Calculated properties

| formula | theory | remark | result |
|---|---|---|---|
| amorphous boron-nitrogen-hydrogen (57 at.% B, 38 at.% N and 5 at.% H, mass density 3.420 g cm⁻³) | r2SCAN+rVV10 | a learned potential made the glass; the glass is under strong stress; this method failed its lab check; its conductivities tend to be low | Allen–Feldman thermal conductivity κ_AF at T = 600 K 3.74 W/(m K) |
| amorphous Ag21Sb7S72 | r2SCAN+rVV10 | a learned potential made the glass; this method failed its lab check; its conductivities tend to be low | Allen–Feldman thermal conductivity κ_AF at T = 600 K 0.206 W/(m K) |
| amorphous As0.31Se0.69 | r2SCAN+rVV10 | a learned potential made the glass; this method failed its lab check; its conductivities tend to be low | Allen–Feldman thermal conductivity κ_AF at T = 600 K 0.150 W/(m K) |
| amorphous Si0.75Na0.25O1.63 | r2SCAN+rVV10 | a learned potential made the glass; this method failed its lab check; its conductivities tend to be low | Allen–Feldman thermal conductivity κ_AF at T = 100 K 0.457 W/(m K); Allen–Feldman thermal conductivity κ_AF at T = 150 K 0.624 W/(m K); Allen–Feldman thermal conductivity κ_AF at T = 200 K 0.737 W/(m K); Allen–Feldman thermal conductivity κ_AF at T = 250 K 0.819 W/(m K); Allen–Feldman thermal conductivity κ_AF at T = 400 K 0.966 W/(m K); Allen–Feldman thermal conductivity κ_AF at T = 500 K 1.02 W/(m K) |